When Ti3Ir2Ga3 [P-62m] is calculated with r2SCAN, the density is 9.73 g/cm³, the cohesive energy is 5.32 eV/atom and the states at Fermi level is 0.26 per eV per atom.
When BaGa2Sr [Amm2, orthorhombic] is calculated with r2SCAN, the density is 4.49 g/cm³, the energy above competing phases is 45 meV/atom, the cohesive energy is 2.83 eV/atom and the states at Fermi level is 1.06 per eV per atom.
We ran PBE on Li2VNbO6 [R3] and found that its density is 4.074 g/cm³, its mean distance to the nearest neighbour is 1.853 Å, its lattice constant a is 5.101 Å, its lattice constant c is 13.77 Å and its mean distance from the V site to its 6 nearest neighbours is 1.937 Å.
We ran PBE on perovskite sodium magnesium hydride and found that its density is 1.49 g/cm³, its energy above competing phases is -22 meV/atom and its cohesive energy is 2.09 eV/atom.
We ran r2SCAN on B6ScVW2 [Amm2, orthorhombic] and found that its density is 9.37 g/cm³, its cohesive energy is 6.84 eV/atom and its states at Fermi level is 0.26 per eV per atom.
We ran r2SCAN on LaMn2O6 [P-31m, trigonal] and found that its density is 5.26 g/cm³, its energy above competing phases is 38 meV/atom, its cohesive energy is 5.46 eV/atom and its states at Fermi level is 0.48 per eV per atom.
When CNb2Se2 [P-3m1, trigonal] is calculated with vdW-DF3-opt2, the density is 6.90 g/cm³, the energy above competing phases is -64 meV/atom and the states at Fermi level is 0.20 per eV per atom.
When P2RuSi2 [Cc, monoclinic] is calculated with r2SCAN, the density is 4.55 g/cm³, the energy above competing phases is 106 meV/atom and the cohesive energy is 4.87 eV/atom.
We ran r2SCAN on Ga3LiMg2 [P6_3/mmc, hexagonal] and found that its density is 4.14 g/cm³, its cohesive energy is 2.41 eV/atom and its states at Fermi level is 0.315 per eV per atom.
When Sb3Ti5 [P6_3/mcm, hexagonal] is calculated with PBE, the density is 6.56 g/cm³, the energy above competing phases is 26 meV/atom, the cohesive energy is 4.78 eV/atom and the states at Fermi level is 1.09 per eV per atom.
When HgLi2Se2 [C2/m, monoclinic] is calculated with r2SCAN+rVV10, the density is 5.58 g/cm³, the energy above competing phases is 39 meV/atom and the cohesive energy is 2.79 eV/atom.
When C4MoNTi4 [R-3m, rhombohedral] is calculated with r2SCAN, the density is 5.79 g/cm³, the energy above competing phases is 55 meV/atom, the cohesive energy is 6.96 eV/atom and the states at Fermi level is 0.34 per eV per atom.